Computed values

Calculations on Bi2 Ca1 Fe1 O6 (space group R3) with r2SCAN+U yield a magnitude of ms(Fe) with SOC of 3.94 μ_B.
Calculations on Cr1 F6 Fr2 Rb1 (space group Fm-3m) with r2SCAN+U yield a magnitude of ms(Cr) with SOC of 2.42 μ_B and a net spin moment with SOC of 3.00 μB per formula unit.